| Compound | Space group | lab value | Theory | Result |
|---|---|---|---|---|
| monoclinic (C₄H₄N₂)(C₂I₂) | C2/m, monoclinic | - | rev-vdW-DF2 | density 2.70 g/cm³ |
| MnO2 | Pa-3 | MnO2 (pyrolusite (beta, rutile type), P42/mnm): density = 5 g/cm³ (approximate value) | r2SCAN+U | density 5.61 g/cm³; energy above competing phases 162 meV/atom |